formula; space group; method; result
Li2IrGa; F-43m; rev-vdW-DF2; "volume of the conventional unit cell 213.8 Å³; number of atoms in the cell 16"
AuCu₂Sn₃; P6₃/mmc, No. 194; PBEsol; "unit cell volume 235.7 Å³; number of formula units Z 2"
Li₂PbMoO₆; R3, No. 146; r²SCAN+rVV10; cell volume (hexagonal axes, 30 atoms) 322.8 Å³
K₃NaCl₄; P4/mbm, No. 127; r2SCAN; "volume of the conventional unit cell 470.4 Å³; number of formula units Z 2; volume per atom 29.40 Å³"
YLiSTe; R-3m; HSE06; "cell volume (hexagonal axes) 596.7 Å³; number of formula units Z 6"
HfTi₂Ru; P4/mmm, No. 123; r2SCAN; "volume of the conventional unit cell (4 atoms) 67.66 Å³; volume per atom 16.92 Å³"
Bi2W3O12; C2/c; HSE06; "cell volume 1001 Å³; number of formula units Z 4"
wurtzite InN; P63mc; PBEsol; "unit-cell volume 61.90 Å³; number of atoms in the cell 4"
Hg6STe5; C222; LDA; unit cell volume (24 atoms) 773.5 Å³
ordered Sn₀.₂₅Ge₀.₅Si₀.₂₅O₂; Pmm2, No. 25; rigid-ion Morse (force field); "unit cell volume 234.8 Å³; number of atoms in the cell 24"
FeNiAl₂Si; P3m1, No. 156; r2SCAN; unit cell volume (5 atoms) 65.35 Å³
Li2GeMoO6; R-3; PET-OMAD-S (machine-learned potential); "conventional cell volume (hexagonal axes) 285.1 Å³; number of atoms in the cell 30"